SnZnCu2SeS3 [P1] by r²SCAN -> unit cell volume (Z = 1) 164.8 Å³
CdBeGe2As4 [I-42m] by HSE06 -> volume of the conventional unit cell (16 atoms) 356.8 Å³
Remeika phase Co4Y3Ge13 by r²SCAN -> unit-cell volume (Z = 2) 664.8 Å³
W5Si3-type Cr5Si3 by vdW-DF2 -> unit cell volume (Z = 4) 395.5 Å³, volume per atom 12.36 Å³
Li2In2SiS6 [Cc] by MACE-MPA-0+D3(BJ) (machine-learned potential) -> conventional cell volume 938.8 Å³, number of formula units Z 4, volume per atom 21.34 Å³
ordered PdAs1.5P0.5 [P1] by PET-OMat-S (machine-learned potential) -> cell volume V (6 atoms) 118.6 Å³
IrCr4V5 [P4/mmm] by r²SCAN -> volume of the conventional unit cell 128.4 Å³, number of atoms in the cell 10
B2 CsCl by PBE -> cell volume V (Z = 1) 74.50 Å³
CdTl4Br6 [Im-3m] by r2SCAN+rVV10 -> conventional cell volume 800.8 Å³, number of formula units Z 2
InBi2SbS6 [Cm] by PET-OMat-S+D3(BJ) (machine-learned potential) -> unit cell volume (Z = 2) 473.1 Å³, volume per atom 23.66 Å³
V4TaH4 [I4/m] by r2SCAN+rVV10 -> volume of the unit cell (Z = 2) 158.8 Å³
Sc2Ni3O6 [C2/m] by r2SCAN+U -> cell volume V 232.8 Å³, number of formula units Z 2
Mn2FeAg2 [P4/nmm] by r²SCAN -> volume of the conventional unit cell (10 atoms) 151.2 Å³
AlGa6P6Sb [R3m] by PBEsol -> volume of the conventional unit cell (hexagonal axes, Z = 3) 892.4 Å³
NbBiK2O6 [Ima2] by r²SCAN -> volume of the unit cell 548.8 Å³, number of formula units Z 4
ZnCd2MgO4 [P3m1] by PBEsol -> volume of the unit cell 112.0 Å³, number of formula units Z 1
Ir3W2B5 [Imm2] by r²SCAN -> unit cell volume 212.6 Å³, number of formula units Z 2, volume per atom 10.63 Å³
Zr2CaBaO6 [Pmm2] by SevenNet-l3i5 (machine-learned potential) -> unit cell volume 151.1 Å³, number of formula units Z 1, volume per atom 15.11 Å³
Cu2NiAl [Fm-3m] by PBE -> cell volume V 193.9 Å³, number of formula units Z 4
V3NbSe6Te2 [P3m1] by optPBE-vdW -> cell volume V 278.6 Å³, number of atoms in the cell 12, volume per atom 23.21 Å³
CoRhMoTa [Fmmm] by HSE06 -> unit-cell volume 449.2 Å³, number of formula units Z 8, volume per atom 14.04 Å³
BiPd4P [Cm] by PET-MAD-S 1.6 (machine-learned potential) -> cell volume 413.8 Å³, number of atoms in the cell 24, volume per atom 17.24 Å³
Ra4Mn3CmO12 [R-3m] by r2SCAN+U -> volume of the conventional unit cell (hexagonal axes) 875.4 Å³, number of atoms in the cell 60
Rh3V2 [Immm] by PBEsol -> unit cell volume (10 atoms) 133.1 Å³, volume per atom 13.31 Å³